Computed values

At the r2SCAN+rVV10 level, monoclinic AlGa₂InSe₃Te (space group Cm, monoclinic) (remark: doubtful: it includes the strain energy of another functional's geometry) shows an energy of mixing from InGa3TeSe3 and InAl3TeSe3 in the Cm structure of -4.439 meV/atom.